First-principles data

r2SCAN meta-GGA gives monoclinic ScAlO3 [No. 11] a volume of the conventional unit cell (Z = 2) of 118.4 Å³ and a volume per atom of 11.84 Å³.